First-principles data

1. ScSI [#59]: r²SCAN+D4 unit cell volume 179.8 Å³, number of atoms in the cell 6
2. Mn2Sn [#129]: r²SCAN+rVV10 conventional cell volume 110.8 Å³, number of formula units Z 2
3. Nb2CrRh9 [#123]: DFT-r2SCAN cell volume 170.0 Å³, number of formula units Z 1
4. monoclinic aluminum niobate [#12]: DFT (LDA) volume of the conventional unit cell 273.4 Å³, number of formula units Z 4, volume per atom 11.39 Å³
5. Na2UGeO6 [P42/m]: r²SCAN+rVV10 unit cell volume (20 atoms) 275.0 Å³
6. Rb2MnPbS4 [#121]: DFT-r2SCAN (remark: not the ground state) cell volume V (16 atoms) 440.8 Å³
7. Y2PIBr [#156]: r²SCAN+rVV10 volume of the conventional unit cell (5 atoms) 143.8 Å³
8. MgCd4SeTe4 [Imm2]: DFT-PBEsol cell volume V (20 atoms) 651.2 Å³
9. AlSnO3 [#162]: DFT (LDA) unit cell volume (Z = 2) 132.7 Å³, volume per atom 13.27 Å³
10. Pd4PtCu7 [#164]: DFT-r2SCAN conventional cell volume 157.6 Å³, number of atoms in the cell 12, volume per atom 13.13 Å³
11. CrAlH6 [#148]: HSE03 volume of the conventional unit cell (hexagonal axes) 204.1 Å³, number of formula units Z 3
12. chalcopyrite GaAlAs2: r²SCAN+rVV10 cell volume 361.9 Å³, number of atoms in the cell 16, volume per atom 22.62 Å³
13. PdP2O6 [Pmna]: DFT-r2SCAN cell volume (Z = 2) 244.6 Å³, volume per atom 13.59 Å³
14. TiMoAl2 [#156]: DFT-PBE unit cell volume 194.9 Å³, number of formula units Z 3
15. U2NSe2 [#62]: r²SCAN+rVV10 cell volume V (Z = 4) 456.4 Å³
16. zincblende beryllium telluride: DFT-HSE06 cell volume V (Z = 4) 178.4 Å³